Fe₂O₅Sr₂(0 1 0) surface (No. 55) / DFT (r2SCAN) / surface energy γ 1.1 J m-2
Cu₁₃Pd₃(1 1 3) surface (No. 123) / DFT (r2SCAN) / surface energy γ 1.6 J m-2
HfNiGe (F-43m), (110) surface, 12.3 Å film / hybrid DFT (HSE06) (remark: doubtful: it includes the strain energy of another functional's geometry) / surface energy γ 2.4 J m-2
Zr2NiP (P21/m), (100) surface, ending in P over Zr / DFT (r2SCAN) / surface energy γ 2.0 J m-2
Co₂Fe₇Lu₃(022̄1) surface (No. 166) / DFT (r2SCAN) / surface energy γ 1.9 J m-2
Cu₈In₇RhS₈Se₈(0 2 1) surface (No. 5) / DFT (r2SCAN) / surface energy γ 0.5 J m-2
HgS₃Sr₂(0 2 1) surface (No. 43) / DFT (r2SCAN) / surface energy γ 0.4 J m-2
Ti2Pd2Au (Cmcm), (001) surface / DFT (r2SCAN) / surface energy γ 1.6 J m-2
Co₂Fe₃(112̄0) surface (No. 166) / DFT (r2SCAN) / surface energy γ 2.6 J m-2
Ge₂HfNi(1 0 0) surface (No. 31), 7.8-Å-thick slab / r2SCAN+rVV10 (remark: doubtful: it includes the strain energy of another functional's geometry) / surface energy γ 1.6 J m-2
sudburyite (PdSb), (202̄1)-oriented surface / DFT (r2SCAN) / surface energy γ 0.8 J m-2
KPbSb(1 0 3) surface (No. 62) / DFT (r2SCAN) (remark: may be polar) / surface energy γ 0.3 J m-2